Simulation summary

[r²SCAN] TiCu2 [P6/mmm, #191]: unit cell volume = 38.95 Å³, number of atoms in the cell = 3, volume per atom = 12.98 Å³